With r2SCAN+DMFT at 600 K with a fixed double counting, paramagnetic, we obtain for Ca2HfMnC2N2 (P63/mmc) (double counting: fixed, bands: r2scan, kelvin: 600) a paramagnetic DMFT band gap of 0.0 eV, a largest dynamically screened local magnetic moment along a single axis in the paramagnetic phase (DMFT) of 2.15 Bohr magnetons and a maximum instantaneous local moment along a single axis (DMFT) of 2.68 Bohr magnetons.